Simulation summary

| crystal | symmetry | system | theory | remark | result | observed |
|---|---|---|---|---|---|---|
| V2OF5 | C2 | - | r²SCAN+U | - | V/N 12.6 Å3/atom | - |
| CaCu5-type ThNi5 | - | - | DFT-r2SCAN | - | density of electronic states at ε_F 0.78 per eV per atom | - |
| Ti2Nb2Co | I4/mmm | - | DFT-r2SCAN | - | plasma frequency ω_p 4.28 eV; square root of the mean-square Fermi velocity 3.56 ×10⁵ m/s; ρ_0 × λ 10.4 ×10⁻¹⁶ Ω m²; minimum plasma frequency 2.36 eV; maximum plasma frequency 4.98 eV; product of resistivity and electron mean free path along the most favourable axis 7.75 ×10⁻¹⁶ Ω m² | - |
| Rb3Bi2InS6 | C2/m | - | r²SCAN+rVV10 | - | average Rb Bader charge 0.79 e; average Bi Bader charge 1.37 e; average In Bader charge 1.45 e; average S Bader charge -1.10 e | - |
| La3RhIrPtSn3 | P-6 | - | DFT-r2SCAN | - | EFG V_zz (Sn) -11.2 ×10²¹ V/m²; quadrupole asymmetry parameter for tin 0.81 | - |
| NbVNiRh | Pmmm | - | DFT-r2SCAN | - | n(Rh 4d) per atom summed over filled states 8.2; centroid of the occupied Rh 4d PDOS (E_F = 0) -3.35 eV | - |
| Zr4Nb2Ge3C3 | C2/c | - | DFT-r2SCAN | - | n(Zr 4d) per atom summed over filled states 3.0; centroid of the occupied Zr 4d PDOS (E_F = 0) -3.07 eV; n(Nb 4d) per atom summed over filled states 4.1; centroid of the occupied Nb 4d PDOS (E_F = 0) -3.23 eV; n(Ge 4s) per atom summed over filled states 1.4; centroid of the occupied Ge 4s PDOS (E_F = 0) -8.86 eV | - |
| Cs2WO3(TeO3) | P2_13 | - | DFT-HSE06 | - | formation energy -1.74 eV/atom | - |
| ZnMoF6 | - | Fe substituting for Mo in a sheet, 1 in 4 | r²SCAN+rVV10 | - | computed max. energy gap near E_F 0.819 eV; computed energy of the lowest unoccupied state relative to the highest occupied state 0.000 eV | - |
| KBaHg4 | Imm2 | - | DFT-r2SCAN | - | EFG V_zz (K) 0.94 ×10²¹ V/m²; quadrupole asymmetry parameter for potassium 0.16; abs(C_Q) for K 1.36 MHz; highest ν_NQR(K) 0.685 MHz; EFG V_zz (Ba) -4.66 ×10²¹ V/m²; quadrupole asymmetry parameter for barium 0.81 | - |
| FeB-type thorium monosilicide | - | - | PBE0 | - | formation energy -0.84 eV/atom | formation enthalpy -0.653 eV/atom (298 K) |
| hafnium titanate | P2_12_12 | - | DFT-r2SCAN | - | computed bandgap 3.10 eV | HfTiO4 (orthorhombic, Pbcn): optical gap 3.42 eV (film, annealed, indirect allowed transition, XPS Hf:Ti 0.38:0.62, optical absorption) |
| PdNiO2 | R-3m | - | DFT-HSE06 | doubtful: the run may have ended in a false, metastable or unconverged electronic or spin state | computed bandgap 0.00 eV | - |
| KLiO | I4/mmm | - | DFT-r2SCAN | without LO-TO splitting | highest phonon wavenumber at q = 0 (without LO–TO splitting) 787 cm-1 | - |
| Cu2RuGa | P4/mmm | - | DFT-r2SCAN | - | Fermi-level DOS projected onto Cu 3d orbitals (per eV per Cu atom) 0.11; Fermi-level DOS projected onto Ru 4d orbitals (per eV per Ru atom) 0.96; Fermi-level DOS projected onto Ga 4s orbitals (per eV per Ga atom) 0.050; Fermi-level DOS projected onto Ga 4p orbitals (per eV per Ga atom) 0.15 | - |
| Y5ScAs6 | C2/m | - | DFT-r2SCAN | - | minimum Sc–As interatomic distance 2.82 Å; minimum Y–As interatomic distance 2.88 Å | - |